compound & space group & system & functional & remark & result \\
\hline
GaTe & R3m & - & HSE06+SOC & - & intrinsic carrier density at 600 K 5.3e+15 per cm³; intrinsic carrier density at 900 K 1.7e+17 per cm³ \\
triclinic V$_{2}$FeAgO$_{7}$ & #2 & - & r2SCAN+U & - & net magnetization 0.00 Bohr magnetons per atom \\
Ba6ZrS8 & Fm-3m & - & r2SCAN & - & unit-cell edge length a 12.58 Å \\
beta-digallium triselenide & - & H$_{i}$ defect, growth conditions giving the lowest defect formation energy & r2SCAN with HSE06 band edges & - & formation energy at the VBM for charge state +1 0.17 eV; formation energy at the VBM for charge state -1 3.18 eV \\
orthorhombic RePaCo$_{2}$O$_{8}$ & #65 & - & r2SCAN+U shifted to the HSE06 gap & - & calculated absorption onset relative to the band gap 0.05 eV; direct absorption onset at α = 10 μm⁻¹ 2.46 eV; coefficient of direct absorption for 589 nm light 0.00 per μm; limiting efficiency of a 0.5-micrometre-thick solar cell based on the direct absorption spectrum 15.6 % \\
triclinic C$_{8}$H$_{8}$Ag$_{2}$N$_{4}$O$_{5}$S & #2 & - & r2SCAN+rVV10 & - & valence-band density-of-states effective mass 13 m₀; effective density of states in the valence band at room temperature 1.1e+21 per cm³; ΔE(VB1–VB2) 0.08 eV \\
C11H14ClN3O2S & P-1 & - & r2SCAN+rVV10 & - & K/μ 2.29; longitudinal acoustic velocity 3.67 km s⁻¹; speed of sound (transverse waves) 1.93 km s⁻¹; Debye velocity 2.15 km s⁻¹; T$_{Debye}$ 301 K; minimum lattice thermal conductivity κ$_{min}$ 0.92 W/m-K \\
monoclinic In$_{2}$Co$_{3}$O$_{8}$ & #12 & - & r2SCAN+U & - & formation energy per atom -1.41 eV per atom \\
cubic InMg$_{2}$Sr & #216 & - & vdW-DF3-opt2 & - & lowest optical phonon frequency at Γ (imaginary shown as negative) 107.6 cm⁻¹ \\
orthorhombic Ag$_{5}$Pt$_{5}$Ba$_{2}$ & #47 & - & r2SCAN & - & number of 5p electrons per barium atom in filled states 6.0; occupied Ba 5p band centre relative to E$_{F}$ -13.44 eV; number of 5d electrons per platinum atom in filled states 9.2; occupied Pt 5d band centre relative to E$_{F}$ -2.52 eV; number of 4d electrons per silver atom in filled states 9.8; occupied Ag 4d band centre relative to E$_{F}$ -4.81 eV \\
triclinic Pd$_{8}$MgTe$_{2}$ & #2 & - & r2SCAN & - & ρλ product along the least favorable axis 26.1 ×10⁻¹⁶ Ω m² \\
tetragonal MnLiSb & #129 & - & r2SCAN shifted to the HSE06 gap & - & calculated absorption onset relative to the band gap 0.61 eV; direct absorption onset at α = 10 μm⁻¹ 2.33 eV; coefficient of direct absorption for 589 nm light 3.4 per μm; limiting efficiency of a 0.5-micrometre-thick solar cell based on the direct absorption spectrum 15.3 % \\
triclinic Ta$_{2}$MnF$_{12}$ & #2 & - & r2SCAN+U+rVV10 & - & electron m* at 10° relative to [1$\bar{1}$$\bar{1}$] 8.9 m₀; m$_{e}$* at 19° from b 22 m₀; m$_{e}$* at 26° from the (100) plane normal 34 m₀ \\
hexagonal Cu$_{2}$Ni$_{6}$Co & #187 & - & r2SCAN+SOC & - & orbital moment μ$_{L}$ of Co for spins parallel to the c axis 0.067 μB; local orbital moment on Co for spin quantisation along the a axis 0.066 μB \\
monoclinic SbSeS & #8 & - & HSE06+D3 & - & average volume per atom 26.0 Å^3/atom \\
cubic InNiDy$_{4}$ & #216 & - & PBEsol+DMFT at 600 K with a fixed double counting, paramagnetic & 4f levels left out; 4f moments left out & band gap of the paramagnetic state from DMFT 0.0 eV; effective mass enhancement from dynamical mean-field theory 1.03; Sommerfeld constant per formula unit calculated within DMFT 14.2 mJ/(mol K²); largest DMFT instantaneous local moment m$_{inst}$ along the spin quantisation axis 1.02 μB; max. long-lived local moment m$_{z}$ (DMFT, PM phase) 0.02 μB \\
In2Bi & P63/mmc & - & r2SCAN+rVV10 & - & spectral width of the hyperbolic regime 0.00 eV; average interband ε₂ between 800 and 2500 nm 76 \\
cubic CuLi$_{2}$Sb & #216 & - & r2SCAN & - & first moment of the normalized lithium partial phonon density of states 302 cm⁻¹; first moment of the normalized copper partial phonon density of states 106 cm⁻¹; first moment of the normalized antimony partial phonon density of states 115 cm⁻¹ \\
rhombohedral NbCu$_{3}$SeS$_{3}$ & #160 & - & r2SCAN+SOC & - & 900 K thermoelectric power (TEP) without doping 86 μV/K \\
monoclinic Zr$_{2}$GaTe$_{4}$ & #10 & - & r2SCAN+rVV10 & - & plasma energy ħω_p 2.83 eV; √⟨v_F²⟩ 4.87 ×10⁵ m/s; figure of merit ρ$_{0λ}$ 31.0 ×10⁻¹⁶ Ω m²; minimum plasma energy ħω_p 1.65 eV; largest principal value of ω$_{p}$ 3.33 eV; ρλ along the most favorable axis 22.3 ×10⁻¹⁶ Ω m² \\
monoclinic V$_{5}$TlS$_{8}$ & #8 & - & r2SCAN & - & hole effective mass along b 1.2 m₀; hole mass 22° off [101] 1.4 m₀; hole mass 18° off [10$\bar{1}$] 2.0 m₀ \\
trigonal Zn$_{2}$Na$_{14}$S$_{9}$ & #147 & - & r2SCAN & - & mean Bader charge on sodium atoms 0.84 e; mean Bader charge on zinc atoms 0.91 e; mean Bader charge on sulfur atoms -1.50 e \\
UI3Cl & C2/m & - & r2SCAN+rVV10 & - & occupied Cl 3p band centre relative to the VBM -3.02 eV \\
amorphous Sb57Te43 & - & - & r2SCAN+rVV10 & a learned potential made the glass & harmonic phonon specific heat at 100 K 0.170 J/(g K); harmonic phonon specific heat at 150 K 0.185 J/(g K); harmonic phonon specific heat at 200 K 0.192 J/(g K); harmonic phonon specific heat at 250 K 0.195 J/(g K); harmonic phonon specific heat at room temperature 0.197 J/(g K); harmonic phonon specific heat at 400 K 0.198 J/(g K) \\